r2SCAN predicts that half-Heusler zirconium nickel tin in F-43m has a NLO coefficient d_powder of 157 pm/V, a largest second-harmonic generation d coefficient for all-parallel polarisations of 215 pm/V, a refractive index n of 4.397 and a Miller coefficient of 0.026 pm/V.

r2SCAN predicts that rhombohedral ZnInPS in R3m has a NLO coefficient d_powder of 23.0 pm/V, a largest second-harmonic generation d coefficient for all-parallel polarisations of 46.3 pm/V and a Miller coefficient of 0.092 pm/V.

r2SCAN predicts that chalcopyrite AgGaS2 in I-42d has a NLO coefficient d_powder of 13.0 pm/V, a largest second-harmonic generation d coefficient for all-parallel polarisations of 17.8 pm/V and a Miller coefficient of 0.090 pm/V.

r2SCAN predicts that BaAu2SiSe4 in I222 has a NLO coefficient d_powder of 10.7 pm/V, a largest second-harmonic generation d coefficient for all-parallel polarisations of 14.7 pm/V and a Miller coefficient of 0.054 pm/V.

r2SCAN gives trigonal mercury telluride in P3221 a NLO coefficient d_powder of 24.0 pm/V, a largest second-harmonic generation d coefficient for all-parallel polarisations of 34.8 pm/V and a Miller coefficient of 0.010 pm/V.

r2SCAN gives monoclinic La3Si2O7Cl3 in P21 a NLO coefficient d_powder of 0.97 pm/V, a largest second-harmonic generation d coefficient for all-parallel polarisations of 1.75 pm/V and a Miller coefficient of 0.056 pm/V.

r2SCAN predicts that monoclinic BGSe in Pc has a NLO coefficient d_powder of 16.6 pm/V, a largest second-harmonic generation d coefficient for all-parallel polarisations of 27.4 pm/V and a Miller coefficient of 0.108 pm/V.

r2SCAN predicts that orthorhombic SrMg2Ti2O7 in Imm2 has a NLO coefficient d_powder of 9.08 pm/V, a largest second-harmonic generation d coefficient for all-parallel polarisations of 12.5 pm/V and a Miller coefficient of 0.200 pm/V.

r2SCAN predicts that tetragonal Al2AsP in P-4m2 has a NLO coefficient d_powder of 17.3 pm/V, a largest second-harmonic generation d coefficient for all-parallel polarisations of 23.7 pm/V and a Miller coefficient of 0.056 pm/V.

r2SCAN gives monoclinic Ba8Bi4O17 in Cm a NLO coefficient d_powder of 27.2 pm/V, a largest second-harmonic generation d coefficient for all-parallel polarisations of 53.9 pm/V and a Miller coefficient of 0.427 pm/V.

r2SCAN predicts that BaNiTeO6 in P312 has a NLO coefficient d_powder of 8.71 pm/V, a largest second-harmonic generation d coefficient for all-parallel polarisations of 12.6 pm/V and a Miller coefficient of 0.169 pm/V.